Cs2PdH6 in Fm-3m, at 3 GPa / HSE06+BSE / real part of the complex refractive index at 589 nm with excitonic effects 2.024